DFT results

Q: What does PET-OMat-S (machine-learned potential) give for monoclinic TiV5Co5Ir [Cm]?
A: The volume of the unit cell (Z = 2) is 305.2 Å³.

Q: What does r2SCAN+rVV10 give for triclinic KPb12MoS14 [P1]?
A: The volume of the unit cell is 723.5 Å³ and the number of atoms in the cell is 28.

Q: What does r2SCAN give for rhombohedral YScMg2Ag4 [R-3m]?
A: The volume of the unit cell (hexagonal axes) is 480.0 Å³ and the number of formula units Z is 3.

Q: What does r2SCAN give for orthorhombic Er3ZnN [Pnma]?
A: The volume of the unit cell (Z = 4) is 403.8 Å³.

Q: What does HSE06 give for monoclinic CsLaP4O12 [P21]?
A: The volume of the unit cell (Z = 2) is 598.3 Å³.

Q: What does HSE06 give for monoclinic CdHfSiO5 [C2/c]?
A: The volume of the unit cell is 414.8 Å³ and the number of formula units Z is 4.

Q: What does r2SCAN+rVV10 give for rhombohedral CrBr3 [R-3]?
A: The volume of the unit cell (hexagonal axes, 24 atoms) is 635.0 Å³.

Task: estimate the GAM result for pyrite-type PbO2 [Pa-3].
Answer: volume of the unit cell 165.3 Å³ and number of formula units Z 4

Task: estimate the vdW-DF3-opt2 result for α-Cd3As2 [I41/acd].
Answer: volume of the unit cell 4155 Å³, number of atoms in the cell 160 and volume per atom 25.97 Å³

Task: estimate the PET-OMAD-S (machine-learned potential) result for orthorhombic TiSi [Cmmm].
Answer: volume of the unit cell 56.35 Å³ and number of formula units Z 2

Task: estimate the r2SCAN result for La3NiAlO7 [P63].
Answer: volume of the unit cell (24 atoms) 331.2 Å³

Q: What does PBE give for orthorhombic HfO2 [Pbca]?
A: The volume of the unit cell (24 atoms) is 283.5 Å³.